With r2SCAN+rVV10, we obtain for Y4InS2 [Cmcm, #63] (remark: metallic, and in good metals electrons carry most of the heat) a B/G ratio of 1.90, a speed of sound (longitudinal) of 5.10 km s⁻¹, a vt of 2.84 km s⁻¹, an average sound velocity of 3.16 km s⁻¹, a θ_Debye of 322 K and a minimum phonon thermal conductivity of 0.70 W/(m K).

Calculations on Mg2Ag5Au5 [C2/m, #12] with DFT-r2SCAN yield an Ag 4d PDOS at EF (states/eV/Ag atom) of 0.039 and an Au 5d PDOS at EF (states/eV/Au atom) of 0.065.

With r2SCAN+rVV10, we obtain for K2Ag2ThTe4 [C2/m] a number of electrons in occupied 3p states per K atom of 6.0, an occupied K 3p band centre relative to the VBM of -14.39 eV, a number of electrons in occupied 4d states per Ag atom of 9.9, an occupied Ag 4d band centre relative to the VBM of -4.19 eV, a number of electrons in occupied 6d states per Th atom of 2.4 and a number of electrons in occupied 5f states per Th atom of 0.6.

With DFT-r2SCAN, we obtain for the (100) surface of LaGe [Cmcm] (11.3 Å film) a density of states within about 0.2 eV of the Fermi energy of 0.762 states/eV per atom.

With DFT-r2SCAN, we obtain for Cr2CoRh [I4/mmm] an imaginary part of the dielectric constant due to interband transitions at 3 eV of 26 and an imaginary part of the dielectric constant due to interband transitions at 5 eV of 7.9.

With r2SCAN+D3(BJ)-ATM, we obtain for YScIn2N4 [C2/m, #12] a lowest q = 0 optical phonon frequency ν_opt (minus sign if imaginary) of 123.0 cm-1, a mean electronic dielectric constant ε∞ of 8.023 and a long-wavelength refractive index n∞ averaged over polarisation directions of 2.833.

Calculations on LiHfO(PO4) [C2/c, #15] with DFT-HSE06 yield a computed bandgap of 6.78 eV.

Calculations on Y6WO12 [R-3] with DFT-r2SCAN yield an electron polaron level depth (E_CBM − ε_pol) of 1.84 eV and an energy gain on self-trapping of an excess electron of 0.87 eV.

Calculations on SnVO4 [Cmmm, #65] with r2SCAN+U and HSE06 yield an electronic contribution to the dielectric constant of 5.30, a phonon contribution to the static permittivity of 35.2, a refraction index of 2.30, a refractive index anisotropy (Δn) of 0.290, a below-gap reflectance of 0.156 and an αe of 9.23 Å³ per formula unit.

Calculations on the (Be_Ga–H_i) defect complex in monoclinic Ga2O3 with DFT-HSE06 yield a pair binding energy (energy released on pairing) for Be_Ga^{×} + H_i^{•} → (Be_Ga-H_i)^{•} of 0.33 eV and a pair binding energy (energy released on pairing) for Be_Ga′ + H_i^{•} → (Be_Ga-H_i)^{×} of 0.97 eV.

Calculations on MgPdGa3 [P2_1/c, #14] with DFT-r2SCAN yield an ωp of 4.54 eV, an rms band velocity at the Fermi level of 6.57 ×10⁵ m/s, a resistivity–mean free path product (ρλ) of 16.8 ×10⁻¹⁶ Ω m², a smallest principal plasma frequency of 3.52 eV, a maximum plasma frequency of 5.18 eV and a product of resistivity and electron mean free path along the most favourable axis of 13.3 ×10⁻¹⁶ Ω m².

With r2SCAN+rVV10, we obtain for SmCrO3 [Pnma] (remark: 4f moments left out) a spin magnetic moment of Cr of 2.32 μ_B.

Calculations on Rb2CuTaSe4 [Fddd, #70] with DFT-r2SCAN yield a bulk modulus K of 18 GPa.

Calculations on Ba2AlAmO5 [P21] with DFT-r2SCAN yield a number of electrons in occupied 5p states per Ba atom of 5.8, an occupied Ba 5p band centre relative to the VBM of -13.38 eV, a number of electrons in occupied 3p states per Al atom of 0.7, an occupied Al 3p band centre relative to the VBM of -4.99 eV, a number of electrons in occupied 6d states per Am atom of 1.2 and an occupied Am 6d band centre relative to the VBM of -4.50 eV.

Calculations on Ba3Pd4Zn7 [C2/m] with DFT-r2SCAN yield an ωp of 3.31 eV, an rms band velocity at the Fermi level of 4.78 ×10⁵ m/s, a resistivity–mean free path product (ρλ) of 23.1 ×10⁻¹⁶ Ω m², a smallest principal plasma frequency of 2.39 eV, a maximum plasma frequency of 4.04 eV and a product of resistivity and electron mean free path along the most favourable axis of 16.2 ×10⁻¹⁶ Ω m².

Calculations on Ca3GeO (110) on a SrGa2Te4 (010) substrate with r2SCAN+rVV10 yield an ideal work of separation (W_sep) of 1.38 J/m2, a minimum interfacial distance of 2.90 angstrom and an interface dipole of -0.34 eV.